First-principles data

r²SCAN+rVV10 run on BaYAgSe3 (P21/m, no. 11) finished: band centre from the valence band top (filled shells, Se 4p) = -2.27 eV
r²SCAN+rVV10 run on Ga2Te2Se (Cc) finished: band centre from the valence band top (filled shells, Te 5p) = -2.58 eV, electrons per atom (filled shells, Se 4p) = 4.4, band centre from the valence band top (filled shells, Se 4p) = -3.62 eV
r²SCAN+rVV10 run on Sn2Se3S (Pmn21, no. 31) finished: band centre from the valence band top (filled shells, S 3p) = -2.23 eV
r²SCAN+rVV10 run on yellow-phase CsSnI3 finished: band centre from the valence band top (filled shells, I 5p) = -1.89 eV
r²SCAN+rVV10 run on C8H2Br4S2 (C2/c, no. 15) finished: band centre from the valence band top (filled shells, Br 4p) = -3.19 eV
r²SCAN+rVV10 run on CsLiThTe3 (Cmcm, no. 63) finished: band centre from the valence band top (filled shells, Te 5s) = -9.66 eV, electrons per atom (filled shells, Te 5p) = 4.7, band centre from the valence band top (filled shells, Te 5p) = -1.17 eV
r²SCAN+rVV10 run on In5Br3Cl2 (C2/m, no. 12) finished: band centre from the valence band top (filled shells, Cl 3p) = -3.06 eV
r²SCAN+rVV10 run on Cs2KBP2 (C2/m) finished: band centre from the valence band top (filled shells, P 3p) = -1.45 eV